Computed values

Compound & Space group & Functional & Result \\
\hline
Ir2B3 & P63/mmc & LAK & formation energy per atom -0.13 eV atom⁻¹ \\
AlTa₂ZrC₂ & P6₃mc & MACE-MPA-0 (machine-learned potential) & lowest optical-branch frequency at the BZ center (negative for an imaginary mode) 44.12 cm⁻¹ \\
IrInSrO₆ & P3̄1c & HSE06 & magnitude of the largest Ir magnetic moment within atomic spheres 0.76 μ_B; magnitude of the largest O magnetic moment within atomic spheres 0.27 μ_B \\
SrZn5 & Pnma & r2SCAN & Zn 3d orbital occupancy per atom 10; occupied Zn 3d band center relative to the Fermi level -7.51 eV \\